DFT results

| Crystal | Symmetry | Case | Method | Calculated electronic band gap Eg with SOC included [eV] |
|---|---|---|---|---|
| MgGe0.25Si0.75As2 | I-42d | randomly substituted solid solution | HSE06 | 1.79 |
| Hf6PdSn | Pm-3 | - | r2SCAN | 0.00 |
| CaCdPb | P-62m | - | HSE06 | 0.00 |
| PdTeSe | P3m1 | - | HSE06 | 0.00 |
| ordered Hf0.5Ti1.5As | I4mm | - | r2SCAN | 0.00 |
| Ba2SrCaPt | P4/mmm | - | r2SCAN | 0.00 |
| Bi15Po2O16Cl15 | P4mm | - | r2SCAN+rVV10 | 0.89 |
| Sr2CaTaO6 | P2_1/c | - | r2SCAN | 0.00 |